DFT results

Ba16Co15MnO48 (space group P-1) by r2SCAN+U (remark: the magnetic order is undecided) => net magnetic moment μ 0.00 μ_B/atom
hexagonal Ni2NbSn intermetallic (space group P63/mmc, No. 194) by r²SCAN => interband ε_2 averaged over 800–2500 nm 22
rhombohedral Sc5Zr2Ta3Os10 intermetallic (space group R3m, No. 160), (11-23) surface plane by r²SCAN => surface energy 2.92 J/m²
AlB2-type MgB2 by G₀W₀@r2SCAN => τ_e at 2 eV (G₀W₀) 6.8 fs, electron λ_inel (2 eV, G₀W₀) 9.2 nm, electron λ_inel (5 eV, G₀W₀) 2.6 nm, τ_h at 2 eV (G₀W₀) 4.6 fs, inelastic scattering length of holes at 2 eV in the G0W0 approximation 3.9 nm
monoclinic C3H2KN5O5 (space group P21/c, No. 14) by r2SCAN+rVV10 => monolayer electron affinity 3.12 eV, layer thickness between outermost atomic planes 10.68 Å, layer-to-layer distance in the crystal 10.02 Å, shortest distance between atoms in adjacent layers 2.15 Å
NbB4 (space group P63/mmc) by LDA => formation enthalpy -0.24 eV/atom
hexagonal LaBr3, (21-30) surface plane, 2 Br termination above Br and La, from the bulk band edges by HSE => surface EA 3.25 eV
CsSi27Sb3 (space group Pmma) by r²SCAN => V/N 23.1 Å³/atom
T′-CuLa2O4 (space group I4/mmm, No. 139), (103) surface plane by r²SCAN => surface energy 0.89 J/m²
tetragonal Sr3GeO5 (space group P4/ncc, No. 130) by r²SCAN => formation enthalpy -2.79 eV/atom
orthorhombic lanthanum bismuth antimonide (La5Bi2Sb2) (space group Cmce, No. 64) by r2SCAN+rVV10 => density of states at the Fermi energy including spin-orbit interaction 0.84 per eV per atom
monoclinic TiMgSiO5 (space group Cc, No. 9) by r²SCAN => average self-force constant of Mg 145 N/m, average self-force constant of Ti 360 N/m, average self-force constant of Si 724 N/m, average self-force constant of O 287 N/m
KRaEuWO6 (space group F-43m) by r2SCAN shifted to the HSE06 gap => threshold energy for direct absorption of 10 per micrometer 3.49 eV, direct optical absorption coefficient α at λ = 589 nm 0.00 per μm, theoretical maximum power conversion efficiency of a 0.5 μm thick solar cell from direct absorption 1.7 %
orthorhombic Na3IO4 (space group Pmn21, No. 31) by r²SCAN => V_zz at the I nucleus -45.0 ×10²¹ V/m², electric field gradient asymmetry η at the iodine nucleus 0.26, I quadrupolar coupling magnitude 749 MHz, highest I NQR frequency 222 MHz
BiIn2WO8 (space group Cmmm) by r²SCAN => V_zz at the Bi nucleus -43.0 ×10²¹ V/m², electric field gradient asymmetry η at the bismuth nucleus 0.41, Bi quadrupolar coupling magnitude 439 MHz, highest Bi NQR frequency 72.1 MHz, V_zz at the In nucleus -7.26 ×10²¹ V/m², electric field gradient asymmetry η at the indium nucleus 0.31
C2/c Pd5B2 (11-1)/P63/mmc tantalum disulfide (0001) stack by r2SCAN+rVV10 => interface separation energy 1.42 J/m², shortest interatomic distance across the interface 2.29 Å, contact potential difference -1.23 eV